Simulation summary

When the potassium europium iodide KEu$_2$I$_5$ (P2$_1$/c, #14) is calculated with r²SCAN+rVV10, the single-axis rms displacement u$_{rms}$ (K, 298 K) is 0.202 Å, the single-axis rms displacement u$_{rms}$ (Eu, 298 K) is 0.135 Å and the single-axis rms displacement u$_{rms}$ (I, 298 K) is 0.145 Å.
When the chromium oxide Cr$_3$O$_4$ (I4$_1$/amd, #141) is calculated with r²SCAN+U, the single-axis rms displacement u$_{rms}$ (Cr, 298 K) is 0.070 Å and the single-axis rms displacement u$_{rms}$ (O, 298 K) is 0.069 Å.
We ran r2SCAN meta-GGA on Cu7Ag (P4/mmm) and found that its single-axis rms displacement u$_{rms}$ (Cu, 298 K) is 0.087 Å and its single-axis rms displacement u$_{rms}$ (Ag, 298 K) is 0.088 Å.
We ran r²SCAN+rVV10 on vacancy-ordered double perovskite ZrCs$_2$Cl$_6$ and found that its single-axis rms displacement u$_{rms}$ (Cs, 298 K) is 0.162 Å, its single-axis rms displacement u$_{rms}$ (Zr, 298 K) is 0.136 Å and its single-axis rms displacement u$_{rms}$ (Cl, 298 K) is 0.163 Å.